| crystal | symmetry | theory | result |
|---|---|---|---|
| Hf5Tl2N3 | R-3m | DFT-PBEsol | unit-cell volume (hexagonal axes) 463.8 Å³; number of atoms in the cell 30 |
| Y3Cu | P4/mmm | DFT-r2SCAN | unit-cell volume (4 atoms) 108.9 Å³; volume per atom 27.23 Å³ |
| BaTiO3 | Amm2 | SevenNet-0 (machine-learned potential) | unit-cell volume (10 atoms) 136.1 Å³; volume per atom 13.61 Å³ |
| Zn12WMo11O48 | C2 | r²SCANh | unit-cell volume 1561 Å³; number of formula units Z 2 |
| AgAu3C8 | Amm2 | rev-vdW-DF2 | unit-cell volume (24 atoms) 307.6 Å³; volume per atom 12.82 Å³ |
| simple cubic Sn | - | MS2 | unit-cell volume (1 atom) 27.64 Å³ |
| Si3Ge3N8 | Pm | DFT-r2SCAN | unit-cell volume 158.6 Å³; number of formula units Z 1 |
| Sn2S3Se | Cm | MACE-MPA-0+D3(BJ) (machine-learned potential) | unit-cell volume 552.4 Å³; number of formula units Z 4 |
| BaCuSn3 | I4mm | DFT-r2SCAN | unit-cell volume (Z = 2) 269.3 Å³ |
| InSnGaF6 | P3 | DFT (LDA) | unit-cell volume 126.6 Å³; number of atoms in the cell 9 |
| NbCoP | Pnma | DFT-PBEsol | unit-cell volume (12 atoms) 149.0 Å³; volume per atom 12.42 Å³ |
| SnMoSe4 | P-3m1 | optB88-vdW | unit-cell volume (12 atoms) 288.4 Å³; volume per atom 24.03 Å³ |
| MgCdS2 | R3m | DFT-PBE | unit-cell volume (hexagonal axes) 293.2 Å³; number of formula units Z 3; volume per atom 24.44 Å³ |
| chalcopyrite ZnGeP2 | I-42d | DFT-PBEsol | unit-cell volume 315.3 Å³; number of formula units Z 4; volume per atom 19.71 Å³ |
| ordered Al0.5In0.5 | P4/mmm | DFT-PBE | unit-cell volume (2 atoms) 44.37 Å³ |
| sodalite-type Mg4P6N12S | - | DFT-r2SCAN | unit-cell volume 566.7 Å³; number of formula units Z 2 |
| Ta2WCN2 | Cm | DFT-r2SCAN | unit-cell volume (Z = 2) 128.3 Å³ |
| SiO2 | Imma | DFT-r2SCAN | unit-cell volume (Z = 8) 444.9 Å³ |
| CuHg2AlTe4 | I-42m | MACE-MPA-0 (machine-learned potential) | unit-cell volume 523.1 Å³; number of formula units Z 2; volume per atom 32.69 Å³ |
| HfTaN | Pmn21 | r²SCAN+SOC | unit-cell volume (Z = 2) 84.76 Å³; volume per atom 14.13 Å³ |
| Ga2Te2Se | Cc | PET-OMat-S+D3(BJ) (machine-learned potential) | unit-cell volume (20 atoms) 578.2 Å³ |
| Rb2CdPbTe4 | I-42m | PET-OMAD-S (machine-learned potential) | unit-cell volume (Z = 2) 568.4 Å³ |
| RbCuCl2 | R-3m | r²SCAN+rVV10 | unit-cell volume (hexagonal axes) 465.2 Å³; number of atoms in the cell 12; volume per atom 38.77 Å³ |
| ZrSc2Ru3P3 | Amm2 | MACE-MPA-0 (machine-learned potential) | unit-cell volume (Z = 2) 273.8 Å³ |
| Ag2AlGaS2Te2 | P1 | DFT-r2SCAN | unit-cell volume 205.5 Å³; number of formula units Z 1 |
| CdLaPd2 | R-3m | DFT-r2SCAN | unit-cell volume (hexagonal axes, 12 atoms) 265.6 Å³ |
| LuAlO3 | R3c | DFT-PBEsol | unit-cell volume (hexagonal axes, Z = 6) 303.3 Å³ |
| GaTaO4 | Cmmm | DFT-PBEsol | unit-cell volume 130.9 Å³; number of formula units Z 2 |
| HgZn3SeTe2S | Pm | PET-OMat-S (machine-learned potential) | unit-cell volume 216.3 Å³; number of formula units Z 1; volume per atom 27.04 Å³ |
| hexagonal close-packed Ti | - | DFT-PBE | unit-cell volume (2 atoms) 34.77 Å³; volume per atom 17.38 Å³ |
| InS | Fm-3m | DFT-PBE | unit-cell volume 183.4 Å³; number of formula units Z 4 |
| Ir5Al4Ge | P4/mmm | DFT-PBEsol | unit-cell volume (Z = 1) 136.1 Å³ |